First-principles data

- CuSbTe2 (R-3m): HSE06 theoretical bandgap energy 0.00 eV
- orthorhombic MoW$_2$Si$_6$ (C222): LDA ΔE$_f$ -0.44 eV/atom
- monoclinic FeSc$_3$Ge$_3$ (C2/m): r2SCAN+DMFT at 600 K with a fixed double counting share of the density of states projected onto magnetic ions at the poorer gap edge in dynamical mean-field theory (0 if there is no gap or a wide band sets it) 0.00 %, mean persistent Fe moment (DMFT) 0.55 Bohr magnetons
- C2Cl4N3P (Cmcm), at 1 GPa: MS0 harmonic mean of the directional hole effective masses 1.756 m0
- rhombohedral ordered RaSe$_{0.5}$S$_{0.5}$ (R$\bar{3}$m): HSE06 theoretical bandgap energy 3.12 eV
- diamond-cubic germanium, Hf interstitial migration, charge state +2, unpaired electrons: 2: r²SCAN three-dimensional migration energy 1.54 eV
- trigonal Cd$_2$KFr$_3$F$_9$ (P$\bar{3}$m1): r²SCAN total spin moment (SOC included) 1.00 μB per formula unit
- tetragonal Pb$_2$FrF$_5$ (I4/mmm): PBEsol lowest zone-center optical phonon frequency (negative if imaginary) 46.13 cm⁻¹, relative permittivity ε$_r$ (electronic contribution, averaged over directions) 3.397, zero-frequency electronic refractive index (directional average) 1.843, birefringence n$_∥$ − n$_⊥$ relative to the optic axis -0.112
- orthorhombic Ag$_2$PtCa$_3$ (Cmmm): r²SCAN N(E$_F$) 0.59 per eV per atom
- AgBiOSe (P4/nmm), -1.5% biaxial strain in the (110) plane: HSE06 unit cell dimension a 3.984 Å, cell length c 9.369 Å, theoretical density 9.198 g cm⁻³, average nearest-neighbor distance ⟨d$_{NN}$⟩ 2.543 Å, minimum first-shell distance around Bi 2.332 Å, maximum first-shell bond length around bismuth 2.332 Å
- triclinic C$_{15}$H$_{15}$F$_2$N$_3$O$_4$S (P$\bar{1}$): r2SCAN+rVV10 volume per atom 9.7 A^3/atom
- Mg2Pd3Ag (P-3m1): r²SCAN interband part of Im ε(ω) at a photon energy of 0.5 eV 74, interband part of Im ε(ω) at a photon energy of 0.75 eV 48, interband part of Im ε(ω) at a photon energy of 1 eV 29, interband part of Im ε(ω) at a photon energy of 1.25 eV 18, interband part of Im ε(ω) at a photon energy of 1.5 eV 14, interband part of Im ε(ω) at a photon energy of 2 eV 12
- a-Ti$_{0.3333}$O$_{0.6667}$, Tl-on-Ti substitution: HSE06 (remark: this method missed its lab check; a learned potential made the glass) standard deviation over sites of the vertical charge transition level above the VBM, charge 0 to -1 0.12 eV, standard deviation over sites of the vertical charge transition level above the VBM, charge -2 to -1 0.55 eV, standard deviation over sites of the vertical charge transition level above the VBM, charge -2 to -3 0.42 eV, standard deviation over sites of the vertical charge transition level above the VBM, charge -3 to -2 0.61 eV
- a-Hf$_{0.1818}$Si$_{0.1818}$N$_{0.1818}$O$_{0.4545}$, Br-on-O substitution, average over sites: HSE06 (remark: this method missed its lab check in oxides; a learned potential made the glass; only 1 of 6 sites gave a value) 0 → +1 charge transition level above the valence band top, atoms fixed in the relaxed structure of charge state 0 1.91 eV, E$_C$ − E$_t$, vertical transition 0 → +1 2.27 eV, 0 → -1 charge transition level above the valence band top, atoms fixed in the relaxed structure of charge state 0 4.29 eV, E$_C$ − E$_t$, vertical transition 0 → -1 -0.11 eV, -1 → 0 charge transition level above the valence band top, atoms fixed in the relaxed structure of charge state -1 2.62 eV, E$_C$ − E$_t$, vertical transition -1 → 0 1.56 eV
- amorphous ZrO2, O vacancy, mean over sites: r²SCAN (remark: the same calculation in HSE06 failed its lab check; a learned potential made the glass) (2+/1+) thermodynamic transition level above the valence band edge 3.38 eV, (1-/2-) thermodynamic transition level above the valence band edge 3.97 eV, (1+/1-) thermodynamic transition level above the valence band edge 3.67 eV
- triclinic RbH$_2$I$_3$ (P$\bar{1}$): r2SCAN+rVV10 shortest H–I bond length 1.67 Å, shortest Rb–I bond length 3.66 Å